* Au3In2Bi (C2/m): PET-OMat-S (machine-learned potential) cell volume 280.2 Å³, number of formula units Z 2
* Fe6 Ir1 Rh1 Ti8 (I4/mmm): r2SCAN+rVV10 (remark: doubtful) cell volume (32 atoms) 430.2 Å³
* Cr1 Cu1 Pt6 (I4/mmm): PBEsol cell volume 227.7 Å³, number of formula units Z 2
* Ge3 Hf14 N12 (P-6m2): r²SCAN cell volume (29 atoms) 373.2 Å³
* F8 Lu1 Sr1 Y1 (C2/m): PET-MAD-S 1.6 (machine-learned potential) cell volume (44 atoms) 567.7 Å³, volume per atom 12.90 Å³
* Pb2ZrTiO6 (PZT 50/50) (P4mm): r²SCAN cell volume 137.9 Å³, number of atoms in the cell 10
* ilmenite-type SnMnO3 (R-3): SevenNet-l3i5 (machine-learned potential) (remark: not the ground state) cell volume (hexagonal axes) 377.1 Å³, number of atoms in the cell 30
* Ba4 Ge3 N8 Si1 (P-4): PBEsol cell volume 242.7 Å³, number of formula units Z 1, volume per atom 15.17 Å³
* Pb4 S4 Se1 Zn1 (R3m): MACE-MPA-0 (machine-learned potential) cell volume (hexagonal axes) 998.2 Å³, number of formula units Z 3
* Ca1 In1 Zn1 (C2/m): PET-MAD-S 1.6 (machine-learned potential) cell volume (Z = 4) 283.9 Å³
* ordered Sr0.5Ca0.5Sn (P4/mmm): r²SCAN cell volume 119.7 Å³, number of atoms in the cell 4, volume per atom 29.92 Å³
* Be15 Ni2 Ti2 (R-3m): r²SCAN cell volume (hexagonal axes, 57 atoms) 514.7 Å³, volume per atom 9.030 Å³
* Al2 B1 P3 (P3m1): PBEsol cell volume (Z = 1) 104.9 Å³
* Heusler Ru2MnSn: MACE-MPA-0 (machine-learned potential) (remark: not the ground state) cell volume (Z = 4) 244.2 Å³
* S1 Se1 Sn4 Te2 (Cmmm): r²SCAN cell volume 469.7 Å³, number of formula units Z 2
* Fr2Li11Bi3Te2 (R3m): r2SCAN+D4 cell volume (hexagonal axes) 1504 Å³, number of formula units Z 3
* FeSi2 (Fm-3m): MACE-MPA-0 (machine-learned potential) cell volume 157.1 Å³, number of formula units Z 4
* Ca1 Ni4 Sb2 (P42/mnm): PET-OMat-S (machine-learned potential) cell volume 231.7 Å³, number of atoms in the cell 14
* Cu1 Ge4 Hf2 (Cmcm): r²SCAN cell volume (28 atoms) 469.8 Å³, volume per atom 16.78 Å³
* L10 AuCu (P4/mmm): N12 cell volume (Z = 1) 29.01 Å³
* B4 Fe1 Gd1 (Cmmm): r²SCAN cell volume (24 atoms) 234.2 Å³
* LuIr2 (Fd-3m): r²SCAN cell volume (24 atoms) 415.7 Å³, volume per atom 17.32 Å³
* Ni2B (dinickel boride) (I4/mcm): PET-OMATPES (a learned potential that was trained on r2SCAN), at its own relaxed structure and not DFT's cell volume 102.4 Å³, number of atoms in the cell 12
* Au4 Cs7 F1 (C2/m): r²SCAN cell volume 1114 Å³, number of atoms in the cell 24, volume per atom 46.43 Å³
* I4 K1 Tl1 (I4mm): r2SCAN+rVV10 cell volume 515.0 Å³, number of atoms in the cell 12
* palmierite-type Ba3Nb2O8: HSE06 cell volume (hexagonal axes) 681.1 Å³, number of atoms in the cell 39, volume per atom 17.46 Å³
* Ge2 Hf1 O6 (R3): r2SCAN+rVV10 cell volume (hexagonal axes) 300.2 Å³, number of atoms in the cell 27
* Bi7 O28 Si8 W1 (P1): r²SCAN cell volume 582.1 Å³, number of formula units Z 1
* Si6 Ti2 W1 (C222): r²SCAN cell volume 246.4 Å³, number of atoms in the cell 18
* TiB (Pnma): PBEsol cell volume 83.21 Å³, number of formula units Z 4, volume per atom 10.40 Å³
* Mg2Si (Fm-3m): HSEsol cell volume (12 atoms) 251.2 Å³, volume per atom 20.93 Å³
* C4 Hf2 Sc1 Ti1 (P2/m): PBEsol cell volume (Z = 1) 93.22 Å³